Calculated properties

Q: What does r²SCAN give for Al2Ta3TiC2 [P3m1]?
A: The real dielectric function ε1(633 nm) is 2.0 and the optical dielectric constant (imaginary part, 633 nm) is 17.

Task: estimate the PBEsol with the coupling to phonons result for Nb4SiC2 [Cmcm].
Answer: electronic specific heat coefficient γ 9.13 mJ/(mol K²)

Q: What does HSE give for CoAu2GeS4 [Pmn2_1] (remark: not the ground state)?
A: The maximum local spin moment is 2.525 μ_B.

Q: What does r2SCAN + SOC give for beta-gallium monosulfide [P6_3/mmc]?
A: The a-axis Seebeck coefficient αa (undoped, T = 900 K) is -788 μV/K and the Sc (undoped, 900 K) is 528 μV/K.

Task: estimate the r2SCAN+U result for MoZrScO6 [P4_2nm].
Answer: one-dimensional rms displacement of Sc atoms at 298 K 0.071 angstrom, one-dimensional rms displacement of Zr atoms at 298 K 0.072 angstrom, one-dimensional rms displacement of Mo atoms at 298 K 0.059 angstrom and one-dimensional rms displacement of O atoms at 298 K 0.078 angstrom

Task: estimate the r2SCAN+U result for WLa2NaO6 [P2_1/c].
Answer: mean Bader atomic volume of sodium 7.3 Å^3, mean Bader atomic volume of lanthanum 18.4 Å^3, mean Bader atomic volume of tungsten 9.4 Å^3 and mean Bader atomic volume of oxygen 13.9 Å^3

Task: estimate the HSE result for C4H8Cl3MoO2 [P-1].
Answer: calculated electronic band gap 2.87 eV

Task: estimate the mBEEF result for a (001)-oriented surface of NiScMg [Cmcm] (film 7.5 angstroms in thickness).
Answer: work function φ 3.62 eV

As measured, AgBiS2 (matildite, P-3m1) has a density of 6.9 g/cm³ (specific gravity of mineral). As measured, AgBiS2 (phase not stated) has a formation enthalpy of -118.6 kJ/mol (298 K, EMF).
Q: What does r2SCAN+rVV10 give for silver bismuth disulfide (AgBiS2) [R-3m]?
A: The E above hull is 101 meV atom⁻¹, the cohesive energy is 3.20 eV per atom, the theoretical density is 5.65 g/cm3 and the formation energy per atom including spin-orbit coupling is -0.141 eV per atom.

Task: estimate the r²SCAN result for OsTiLi4O6 [C2].
Answer: size of the spin moment per osmium atom with spin-orbit interaction included 0.92 μ_B

Task: estimate the r²SCAN result for SrCs2I4 [Pbam].
Answer: theoretical density 3.82 g/cm3, formation energy with respect to competing phases 11 meV atom⁻¹ and cohesive energy 3.04 eV per atom

Q: What does r2SCAN+rVV10 and r2SCAN give for aluminium monotelluride (AlTe) [R3m]?
A: The highest thickness-shear piezoelectric coupling K² is 0.4 %, the maximum effective transverse piezoelectric coefficient e31,f is 0.12 C m⁻² and the largest energy harvesting figure of merit e31,f²/ε is 0.17 GPa.